Simulation summary

Sc2IrCoGa4(0 1 0) slab (No. 38), 8.1 Å film
functional: r²SCAN
surface energy: 1.72 J/m²

BaCaSn(0 0 1) slab (No. 62), 19.1 Å film
functional: HSE
surface energy: 0.57 J/m²

LaAu2ZnGa2(11-20) slab (No. 164), 8.7 Å film
functional: HSE
remark: doubtful: it includes the strain energy of another functional's geometry
surface energy: 1.01 J/m²

UPtIn(10-10) slab (No. 189), 12.6 Å film
functional: GGA-PBEsol
surface energy: 1.58 J/m²

RuSeS (P213), (110) surface, ending in S over Ru2SeS
functional: r²SCAN
surface energy: 1.42 J/m²

Li2SnS3 (C2/m), (001) surface
functional: r²SCAN+rVV10
surface energy: 0.58 J/m²

Li3LaAs2(01-12) slab (No. 164), As-terminated, with Li beneath
functional: r²SCAN
surface energy: 0.71 J/m²

BiInO3 (C2/c), (31-1) surface
functional: r²SCAN
surface energy: 0.93 J/m²

CaLa2Se4(1 0 0) slab (No. 122), terminated by a half-occupied layer of Ca, with 2 Se beneath
functional: r²SCAN+rVV10
surface energy: 0.81 J/m²

BaSe3 (Cmcm), (001) surface, 5.8 Å film
functional: r²SCAN
surface energy: 0.21 J/m²

gallium sesquisulfide (Ga2S3) (No. 122), (1 0 5) facet
functional: r²SCAN
surface energy: 0.48 J/m²

A-type neodymium(III) oxide(10-11) slab
functional: r²SCAN+rVV10
surface energy: 1.43 J/m²

Pr5W10Si10C3(0 4 1) slab (No. 65)
functional: r²SCAN
surface energy: 1.85 J/m²

Ag15Ge2P15N32 (P1), (012) surface
functional: r²SCAN
remark: perhaps lowered by a distortion
surface energy: 1.51 J/m²

Sr8Hf7WN16 (C2/m), (12-1) surface
functional: r²SCAN
surface energy: 0.80 J/m²

CuInSn (P42/mmc), (101) surface, 10.9 Å film
functional: HSE12
remark: doubtful: it includes the strain energy of another functional's geometry
surface energy: 0.62 J/m²